Simulation summary

PET-OMAD-S (machine-learned potential) predicts that Rb₃TaO₈ in No. 121 has a unit cell volume (24 atoms) of 396.4 Å³. r2SCAN meta-GGA predicts that ordered Mg₀.₂₅Zn₀.₇₅Se₀.₅Te₀.₅ in No. 35 has a unit cell volume of 425.4 Å³, a number of atoms in the cell of 16 and a volume per atom of 26.59 Å³. r2SCAN meta-GGA gives sudburyite (palladium antimonide) in No. 194 a unit cell volume (4 atoms) of 82.68 Å³. r2SCAN+rVV10 predicts that CuFeSeI in No. 156 has a unit cell volume (4 atoms) of 96.44 Å³. r2SCAN meta-GGA gives ZnTi₄N₃ in No. 194 a unit cell volume of 179.4 Å³ and a number of atoms in the cell of 16. DFT-LDA predicts that ilmenite CdSnO3 in R-3 has a unit cell volume (hexagonal axes) of 374.5 Å³ and a number of atoms in the cell of 30. DFT-LDA gives Hf₄Zr₂CoBi₂ in No. 38 a unit cell volume (Z = 2) of 369.2 Å³. r2SCAN meta-GGA gives Zr10RhSb5 in I422 a unit cell volume of 695.4 Å³ and a number of formula units Z of 2. PET-MAD-S 1.6 (machine-learned potential) gives RaBiSbO₆ in No. 5 a unit cell volume of 307.1 Å³, a number of formula units Z of 2 and a volume per atom of 17.06 Å³. PET-OMAD-S (machine-learned potential) gives Ag₂CdGeSSe₃ in No. 1 a unit cell volume (16 atoms) of 396.0 Å³. MACE-MPA-0 (machine-learned potential) predicts that Sn₃GeSi₂N₈ in No. 6 has a unit cell volume of 193.5 Å³, a number of formula units Z of 1 and a volume per atom of 13.82 Å³. PBE0 gives TiSnO4 in Cmmm a unit cell volume (12 atoms) of 133.8 Å³. LAK gives NaBeP in No. 62 a unit cell volume of 175.4 Å³ and a number of formula units Z of 4. r2SCAN+U gives BiW2O7 in P2/c a unit cell volume of 266.2 Å³, a number of atoms in the cell of 20 and a volume per atom of 13.31 Å³. HSE06 hybrid DFT predicts that Li₉SbAs₂ in No. 166 has a unit cell volume (hexagonal axes) of 563.8 Å³ and a number of formula units Z of 3. MACE-MPA-0 (machine-learned potential) predicts that Sr2GaTaO6 in I4/m has a unit cell volume of 253.8 Å³ and a number of atoms in the cell of 20. DFT (PBEsol) predicts that MgCd3S2Se2 in R3m has a unit cell volume (hexagonal axes) of 622.2 Å³, a number of formula units Z of 3 and a volume per atom of 25.93 Å³. MS0 gives perovskite potassium tantalum oxide a unit cell volume (5 atoms) of 63.82 Å³. PET-OMAD-S (machine-learned potential) gives La₂YSnN in No. 123 a unit cell volume of 122.6 Å³, a number of formula units Z of 1 and a volume per atom of 24.51 Å³. r2SCAN meta-GGA gives Chevrel phase LiMo6Se8 in R-3 a unit cell volume (hexagonal axes, Z = 3) of 941.0 Å³ and a volume per atom of 20.91 Å³. DFT (PBEsol) predicts that Pb₂Hg₃Te₅ in No. 119 has a unit cell volume (20 atoms) of 783.0 Å³ and a volume per atom of 39.15 Å³. r2SCAN meta-GGA gives TcNi2 in Immm a unit cell volume (Z = 2) of 69.66 Å³. PET-MAD-S 1.6 (machine-learned potential) predicts that ordered W₀.₅Mo₀.₅Pt in No. 6 has a unit cell volume (8 atoms) of 122.3 Å³. r2SCAN meta-GGA gives In2PAs in P-4m2 a unit cell volume of 108.3 Å³ and a number of formula units Z of 1.